Computed values

r²SCAN+SOC predicts that BaCaPb (Pnma, No. 62) (remark: The undoped crystal's own electrons and holes change the coefficient by 10 μV/K or more up to 10¹⁹ per cm³ at 600 K and up to 10²⁰ at 900 K, and the second set's often at heavier doping and lower temperature too. Those values, of which some even have their sign reversed, hang on the gap, and on giving electrons and holes the same relaxation time. r2SCAN usually makes a gap too narrow) has a undoped conductivity over relaxation time (a, 300 K) of 0.0040 ×10¹⁸ per Ω m s, a undoped conductivity over relaxation time (a, 600 K) of 0.19 ×10¹⁸ per Ω m s, a undoped conductivity over relaxation time (a, 900 K) of 0.84 ×10¹⁸ per Ω m s, a undoped conductivity over relaxation time (b, 300 K) of 0.013 ×10¹⁸ per Ω m s, a undoped conductivity over relaxation time (b, 600 K) of 0.63 ×10¹⁸ per Ω m s and a undoped conductivity over relaxation time (b, 900 K) of 2.6 ×10¹⁸ per Ω m s. HSE06+SOC gives K5Te3 (I4/m, No. 87) a undoped conductivity over relaxation time (a, 600 K) of 0.00054 ×10¹⁸ per Ω m s, a undoped conductivity over relaxation time (a, 900 K) of 0.0064 ×10¹⁸ per Ω m s, a undoped conductivity over relaxation time (c, 600 K) of 0.13 ×10¹⁸ per Ω m s and a undoped conductivity over relaxation time (c, 900 K) of 2.0 ×10¹⁸ per Ω m s. r2SCAN gives Na3LiPu2S6 (C2/m, No. 12) a sizes of spin moments (with spin-orbit coupling, Pu) of 3.82 μB and a net spin moment (with spin-orbit coupling) of 7.72 μB per formula unit. r2SCAN gives Cu2ScO4 (C2/c) a rms displacement along one axis at 298 K (Cu) of 0.064 Å, a rms displacement along one axis at 298 K (Sc) of 0.067 Å and a rms displacement along one axis at 298 K (O) of 0.073 Å. a learned potential gives amorphous SiYON (26.5 at.% Si, 11.9 at.% Y, 43.1 at.% O and 18.5 at.% N) a density of 3.495 g/cm³, a number density of 76.507 atoms/nm³ and a mean coordination of the cations of 4.765. HSE06 gives Y3Hf(PO4)4 (P1) a theoretical band gap of 2.19 eV. r²SCAN with HSE06 band edges predicts that the point defect La_i in lanthanum oxytelluride (I4/mmm, No. 139) (in the growth that favours it most) (remark: further charges may be stable) has a formation energy with Fermi level in mid gap of 4.64 eV. r2SCAN gives BeCrCm3S7 (P63, No. 173) a quadrupole coupling size (Cr) of 3.95 MHz and a highest NQR line (Cr) of 1.98 MHz.